Calculated properties

[MACE-MPA-0 (machine-learned potential)] GdMoO4 (gadolinium molybdenum oxide) in I41/amd: V/N = 15 Å³ per atom